CsC6 [R-3m] by r2SCAN+rVV10 => unit cell volume (hexagonal axes, 21 atoms) 282.2 Å³
ScPdC2 [P4/nmm] by GGA-PBE => unit cell volume 97.85 Å³, number of atoms in the cell 8